DFT results

At the r2SCAN meta-GGA level, rhombohedral SmInTe₂ (R3̄m) (remark: another spin order may be lower) shows a net magnetic moment of 5.56 μB/formula unit.

At the r²SCAN+U level, triclinic Ba₇W₁₆AsO₄₈ (P1) (remark: the magnetic order is undecided) shows a net moment per formula unit of 17.00 μB.

According to r2SCAN meta-GGA, tetragonal Y₃Pd₂Pt₄In₃ (I4/mmm) has a total magnetization per formula unit of 0.00 μ_B.

At the r2SCAN meta-GGA level, NaCl-type CaSe shows a magnetic moment of 0.00 μB/formula unit.

According to r2SCAN meta-GGA, trigonal YCrWO₆ (P312) (remark: the magnetic order is undecided) has a magnetic moment of 0.00 μB/formula unit.

At the DFT-LDA level, Mg2Cu (Pnma) shows a total magnetic moment per formula unit of 0.00 μB.

At the r2SCAN meta-GGA level, tetragonal KSr₂V₃O₁₀ (P4/mmm) shows a net magnetic moment of 0.00 μB per formula unit.

At the r2SCAN meta-GGA level, Rb2NaOsO6 (P4mm) (remark: the magnetic order is undecided) shows a total spin moment of 1.0 μB per formula unit.

At the r2SCAN meta-GGA level, cubic Ni₃Fe (Fm3̄m) (remark: another spin order may be lower) shows a magnetic moment per formula unit of 4.72 μB.

At the r2SCAN meta-GGA level, rhombohedral InAl(BO₃)₂ (R32) shows a total magnetic moment per formula unit of 0.00 μB.

According to r²SCAN+rVV10, tetragonal Tl₂AuGaSe₄ (I4/mcm) has a total magnetization of 0.00 μB per formula unit.

At the HSE06 hybrid DFT level, monoclinic La₂₄Al₇MoO₄₈ (Cm) (remark: the magnetic order is undecided) shows a net moment per formula unit of 3.00 μB.

At the r2SCAN meta-GGA level, Na2CdO2 (Pna21) shows a magnetic moment per formula unit of 0.00 μB.

According to r2SCAN meta-GGA, rhombohedral PtCu₆ (R3̄m) has a magnetic moment per formula unit of 0.00 μB.

According to r2SCAN meta-GGA, orthorhombic LiMnHfS₄ (Imma) has a total magnetization of 0.00 μB per formula unit.

According to HSE06 hybrid DFT, orthorhombic Al₂Si₂O₇ (Fdd2) has a total magnetic moment of 0.00 μB per formula unit.